First-principles data

At the PBEsol+DMFT level, the (100) surface of Pd4Ni5 in I4/mmm (7.8 Å film) shows an electronic specific heat coefficient of 212.67 mJ/(mol K²).
According to PBEsol+DMFT, trigonal CoPtW₂P₄ in P-3m1 has an electronic specific heat coefficient of 6.824 mJ/(mol K²).
According to PBEsol+DMFT, monoclinic CoPtSe₄ in P2/m has an electronic specific heat coefficient of 4.326 mJ/(mol K²).
At the PBEsol+DMFT level, monoclinic Ni₂AlB₂ in P2/m shows an electronic specific heat coefficient of 2.695 mJ/(mol K²).
According to PBEsol+DMFT, tetragonal MgNi₂B₂ in I4/mmm has an electronic specific heat coefficient of 6.550 mJ/(mol K²).
At the PBEsol+DMFT level, orthorhombic PdCrO₄ in Cmmm shows an electronic specific heat coefficient of 6.162 mJ/(mol K²).
According to PBEsol+DMFT, monoclinic TiNbCN in P2₁/m has an electronic specific heat coefficient of 3.348 mJ/(mol K²).
According to PBEsol+DMFT, WMoO4 in Cmmm (-2.25% uniaxial strain along [001]) has an electronic specific heat coefficient of 4.356 mJ/(mol K²).
According to PBEsol+DMFT, Zr2MnIn in P4/mmm has an electronic specific heat coefficient of 5.252 mJ/(mol K²).
According to PBEsol+DMFT, orthorhombic Ca₂Fe₄B₄ON in Cmmm has an electronic specific heat coefficient of 60.41 mJ/(mol K²).
At the PBEsol+DMFT level, tetragonal NbHfCN in I-4m2 shows an electronic specific heat coefficient of 2.736 mJ/(mol K²).
At the PBEsol+DMFT level, Ni2AuSn in Fm-3m shows an electronic specific heat coefficient of 6.088 mJ/(mol K²).